Within LAK, Y2InN (space group R-3m) is found to have a conventional cell volume (hexagonal axes, 12 atoms) of 263.2 Å³ and a volume per atom of 21.93 Å³.
BaSrAl3GaO8 (space group P3) was studied in r²SCAN+D4, where its conventional cell volume equals 191.7 Å³ and its number of formula units Z equals 1.